First-principles data

Cs3TlPu2Cl9 [C2/m] by r2SCAN+U => net magnetic moment 11.00 μB per formula unit